{"compound": "B6 Ba2 Br1 Co6 Gd2", "space_group": "P4/nmm", "method": "r²SCAN", "cell volume V (Z = 2) [Å³]": 537.5}
{"compound": "Br3 I3 Mg2 Rb2", "space_group": "P-6m2", "method": "PET-OMat-S (machine-learned potential)", "cell volume V [Å³]": 386.6, "number of formula units Z": 1}
{"compound": "Bi1 Fe1 Pb1 Sr1", "space_group": "I4/mmm", "method": "GGA-PBEsol", "cell volume V [Å³]": 433.9, "number of formula units Z": 4}
{"compound": "Au3GeS4", "space_group": "Pmn21", "method": "GGA-PBEsol", "cell volume V (16 atoms) [Å³]": 333.1}
{"compound": "potassium hexafluoroplatinate(V)", "space_group": "R-3", "method": "SevenNet-0 (machine-learned potential)", "cell volume V (hexagonal axes) [Å³]": 370.6, "number of atoms in the cell": 24}
{"compound": "La3 Mg3 Ni2 Zn1", "space_group": "P-62m", "method": "r²SCAN", "cell volume V [Å³]": 207.9, "number of atoms in the cell": 9, "volume per atom [Å³]": 23.10}
{"compound": "moissanite-6H (carborundum)", "method": "GFN1-xTB (tight binding)", "cell volume V [Å³]": 135.4, "number of atoms in the cell": 12, "volume per atom [Å³]": 11.29}
{"compound": "Ba6 Ni5 O15", "space_group": "R32", "method": "r²SCAN", "cell volume V (hexagonal axes, 78 atoms) [Å³]": 1088}
{"compound": "As1 N2 S2 Y6", "space_group": "C2/m", "method": "r²SCAN", "cell volume V (22 atoms) [Å³]": 449.7}
{"compound": "Y3Co3Ga8", "space_group": "Immm", "method": "r²SCAN", "cell volume V [Å³]": 476.8, "number of formula units Z": 2, "volume per atom [Å³]": 17.03}
{"compound": "N2 W1 Zr1", "space_group": "P-6", "method": "r²SCAN", "cell volume V [Å³]": 141.2, "number of formula units Z": 3}
{"compound": "yttrium hypocarbide electride", "space_group": "R-3m", "method": "r2SCAN+rVV10", "cell volume V (hexagonal axes, 9 atoms) [Å³]": 206.5}
{"compound": "Cd1 Hg1 Se4 Zn2", "space_group": "Pm", "method": "GGA-PBEsol", "cell volume V [Å³]": 202.3, "number of formula units Z": 1}
{"compound": "Sc4TeS5", "space_group": "C2/m", "method": "r²SCAN", "cell volume V [Å³]": 909.6, "number of formula units Z": 4, "volume per atom [Å³]": 22.74}
{"compound": "As2 Cu1 Ga1 Rb1", "space_group": "P-4m2", "method": "DFT-LDA", "cell volume V (5 atoms) [Å³]": 125.8}
{"compound": "Al1 Mg6 Sn1", "space_group": "P4/mmm", "method": "OFR2", "cell volume V [Å³]": 167.2, "number of atoms in the cell": 8}